Computed values

Formula & Symmetry & System & Theory & Result & measured \\
\hline
FeRh$_{4}$Zn$_{2}$Ge & P4/mmm, #123 & - & r²SCAN & bulk modulus 213 GPa & - \\
Ti$_{9}$C$_{2}$O$_{4}$ & P$\bar{3}$c1, #165 & - & r2SCAN+DMFT at 600 K with a fixed double counting & magnetic ions' share of the states at the poorer edge of the gap by DMFT, taken as 0 if there is no gap or a wide band sets it 0.00 % & - \\
K6V3Cl14 & P3 & - & r2SCAN+U+rVV10 & electrons per atom (filled shells, K 3p) 6.0; band centre from the valence band top (filled shells, K 3p) -13.53 eV; electrons per atom (filled shells, V 3d) 3.5; band centre from the valence band top (filled shells, V 3d) -3.00 eV; electrons per atom (filled shells, Cl 3p) 5.6; band centre from the valence band top (filled shells, Cl 3p) -3.93 eV & - \\
indium(I) tetraiodoindate(III) & - & (001) thin film, thickness: approx. 11 Å & DFT-LDA & electron affinity 4.18 eV & - \\
Ba$_{2}$CdAs$_{2}$ & Cmc2$_{1}$, #36 & - & r2SCAN and r2SCAN+rVV10 & electronic permittivity 9.44; ionic permittivity 7.63; refractive index 3.07; birefringence 0.060; reflectance below the gap 0.259; electronic polarisability 28.4 Å³ per formula unit & - \\
RhBiSb & P2$_{1}$/c, #14 & - & r²SCAN & mean Bader charge (Rh) -0.55 e; mean Bader charge (Bi) 0.33 e; mean Bader charge (Sb) 0.22 e & - \\
ordered Cd$_{0.5}$Zn$_{0.5}$Se & I$\bar{4}$2d, #122 & - & r2SCAN+rVV10 & highest mode slope 7.2 cm-1/GPa; highest mode Gruneisen parameter 1.99; least Gruneisen parameter of modes from 50 cm-1 -0.7; bulk modulus 61 GPa & - \\
Ag$_{2}$BeSiTe$_{4}$ & I$\bar{4}$, #82 & - & r2SCAN with spin-orbit coupling & overall share of the valence edge's spins on one axis in r2SCAN 50 %; spin splitting at the conduction edge in r2SCAN 5 meV; linear coefficient of the conduction edge's spin splitting in r2SCAN 0.26 eV Å; share of Rashba's pattern in the conduction edge's spins in r2SCAN 76 %; share of the conduction edge's spins on one axis in r2SCAN 73 %; overall share of the conduction edge's spins on one axis in r2SCAN 47 % & - \\
zincblende Sn$_{0.5}$Ge$_{0.5}$ & - & - & r²SCAN & bulk modulus 54 GPa & - \\
zinc monosulfide & P3m1, #156 & - & r²SCAN & hole mass (in the ab plane) 1.1 m_e; hole mass (along c) 2.4 m_e & ZnS (phase not stated): hole mass 0.49 m_e (in the basal plane); ZnS (wurtzite, P63mc): hole mass 1.4 m_e (along c) \\
Ba$_{2}$NiRhZn$_{6}$ & R$\bar{3}$m, #166 & - & r²SCAN & quadrupole coupling size (Zn) 33.5 MHz; highest NQR line (Zn) 10.0 MHz & - \\
BiCsSe$_{2}$ & R$\bar{3}$m, #166 & at the lattice parameters of SmCsSe$_{2}$ & r²SCAN & elastic constant C33 59.40 GPa; elastic constant C44 22.42 GPa; Poisson's ratio (Hill average) 0.261; longitudinal speed of sound in a polycrystal 3.132 km/s; transverse speed of sound in a polycrystal 1.782 km/s; elastic Debye temperature 180.9 K & - \\
10H-carborundum & P3m1, #156 & B$_\text{Si}$, 1b site (1/3, 2/3, 0.1), under the growth conditions most favorable for the defect & r2SCAN with HSE06 band edges & formation energy with Fermi level in mid gap 1.49 eV & - \\
BiNiPuO$_{6}$ & P$\bar{3}$1c, #163 & - & r2SCAN+U & largest spin moment within a sphere 1.67 μB & - \\
BaAuGa$_{2}$ & Cmcm, #63 & - & r²SCAN & electrons per atom (filled shells, Ga 4p) 2.5; band centre from the Fermi level (filled shells, Ga 4p) -2.72 eV & - \\
Ca$_{2}$YSbO$_{6}$ & R$\bar{3}$, #148 & - & r²SCAN & energy above hull 26 meV/atom; cohesive energy 5.71 eV/atom; density 4.80 g/cm³; formation energy with spin-orbit coupling -2.915 eV/atom & - \\